Simulation summary

When tetragonal Al2VZn (space group I-4m2) is calculated with PET-OMat-S (machine-learned potential), the cell volume is 116.5 Å³, the number of formula units Z is 2 and the volume per atom is 14.56 Å³.
When Sc4CoNi2 (space group R-3m) is calculated with r2SCAN, the cell volume V (hexagonal axes, 21 atoms) is 365.0 Å³.
When orthorhombic BeCd2O3 (space group Imm2) is calculated with PBEsol, the unit cell volume is 146.6 Å³, the number of formula units Z is 2 and the volume per atom is 12.22 Å³.
We ran r2SCAN on hexagonal ordered MnSb0.5As0.5 (space group P-6m2) and found that its volume of the unit cell is 78.48 Å³ and its number of atoms in the cell is 4.
We ran PET-OMAD-S (machine-learned potential) on tetragonal Al3IrNiRu (space group P4mm) and found that its cell volume (6 atoms) is 76.61 Å³.
We ran r2SCAN on orthorhombic Ga2O6Ru (space group Pbcn) and found that its volume of the conventional unit cell is 368.6 Å³ and its number of formula units Z is 4.
We ran HSEsol on cubic zinc thioaluminate (space group Fd-3m) and found that its conventional cell volume is 984.5 Å³ and its number of atoms in the cell is 56.
We ran PBE on trigonal S5Se3Zn8 (space group P3m1) and found that its cell volume V is 343.1 Å³, its number of formula units Z is 1 and its volume per atom is 21.44 Å³.
When half-Heusler HfNiSn (space group F-43m) is calculated with r2SCAN0, the unit cell volume (Z = 4) is 221.3 Å³ and the volume per atom is 18.44 Å³.
We ran r2SCAN+rVV10 on tetragonal Ba3F4Sb (space group P4/mmm) and found that its unit cell volume is 194.1 Å³, its number of formula units Z is 1 and its volume per atom is 24.26 Å³.
When orthorhombic zinc metatitanate (space group Cmc21) is calculated with r2SCAN, the volume of the conventional unit cell is 210.8 Å³, the number of formula units Z is 4 and the volume per atom is 10.54 Å³.
We ran r2SCAN on hexagonal B4HfTi (space group P6/mmm) and found that its cell volume V is 55.20 Å³ and its number of formula units Z is 1.